DFT results

Calculations on BaGd2Se4 (Pnma) with r2SCAN+rVV10 yield an E above hull of 0.0 meV/atom, a cohesive energy Ec of 5.37 eV/atom and a ρ of 6.23 g/cc. When it is measured, the density is 6.11 g/cm³ (CaFe2O4 type, pycnometry).

With DFT (r2SCAN), we obtain for monoclinic aluminum uranium oxide Al2UO6 (C2/m) an E above hull of 28 meV/atom, a cohesive energy Ec of 6.55 eV/atom, a ρ of 6.70 g/cc and a heat of formation with spin-orbit effects included of -3.276 eV/atom.

With r2SCAN+rVV10, we obtain for orthorhombic potassium silver plutonium sulfide KAgPuS3 (Cmcm) an E above hull of 0.0 meV/atom, a cohesive energy Ec of 4.24 eV/atom, a ρ of 5.54 g/cc and a heat of formation with spin-orbit effects included of -1.408 eV/atom.

Calculations on monoclinic strontium uranium plutonium oxide Sr2UPuO6 (P2_1/c) with r2SCAN+U yield an E above hull of 0.0 meV/atom and a ρ of 7.86 g/cc.

With r2SCAN+rVV10, we obtain for C20H17ClN2O4 (P1) an E above hull of 385 meV/atom, a cohesive energy Ec of 4.97 eV/atom and a ρ of 1.53 g/cc.

With r2SCAN+rVV10, we obtain for RaP2 (P21/c) an E above hull of 0.0 meV/atom, a cohesive energy Ec of 3.85 eV/atom, a ρ of 5.64 g/cc and a heat of formation with spin-orbit effects included of -0.927 eV/atom.

Calculations on monoclinic TlScGeSe3 (P2_1/m) with r2SCAN+rVV10 yield an E above hull of 11 meV/atom, a cohesive energy Ec of 4.16 eV/atom, a ρ of 5.81 g/cc and a heat of formation with spin-orbit effects included of -1.015 eV/atom.

With DFT (r2SCAN), we obtain for tetragonal Ba3Y2O5Br2 (I4/mmm) an E above hull of 10 meV/atom, a cohesive energy Ec of 5.82 eV/atom and a ρ of 5.40 g/cc.

Calculations on monoclinic barium cadmium plutonium oxide BaCdPuO5 (C2/c) with DFT (r2SCAN) yield an E above hull of 95 meV/atom, a cohesive energy Ec of 5.06 eV/atom, a ρ of 6.75 g/cc and a heat of formation with spin-orbit effects included of -2.546 eV/atom.

Calculations on Rb3Ca2PbF9 (P-3m1) with DFT (r2SCAN) yield an E above hull of 28 meV/atom, a cohesive energy Ec of 4.50 eV/atom, a ρ of 4.16 g/cc and a heat of formation with spin-orbit effects included of -3.331 eV/atom.

Calculations on monoclinic thallium terbium erbium telluride Tl3TbEr2Te6 (C2/m) with r2SCAN+rVV10 (remark: 4f levels left out) yield an E above hull of 0.0 meV/atom, a ρ of 7.69 g/cc and a heat of formation with spin-orbit effects included of -1.188 eV/atom.

Calculations on AcCoSeO6 (P312) with r2SCAN+U yield an E above hull of 46 meV/atom, a ρ of 6.74 g/cc and a heat of formation with spin-orbit effects included of -1.848 eV/atom.